Computed values

We ran HSE06 on orthorhombic BiTi4Hf4AsSb2 (space group Amm2, orthorhombic) and found that its volume of the unit cell is 470.8 Å³, its number of formula units Z is 2 and its volume per atom is 19.62 Å³.